Calculated properties

| crystal | space group | functional | result |
|---|---|---|---|
| tetragonal MnPdZn | P4/mmm | r²SCAN | unit cell volume 171.4 Å³; number of formula units Z 4 |
| orthorhombic La₂PtGe | Amm2 | HSE06 | unit cell volume 211.8 Å³; number of atoms in the cell 8 |